DFT results

| compound | space group | theory | minimum optical phonon frequency ω_min at the Γ point (imaginary modes negative) [cm-1] |
|---|---|---|---|
| hexagonal ZnCu6Si | P-6m2 | PET-MAD-S 1.6 (machine-learned potential) | 93.33 |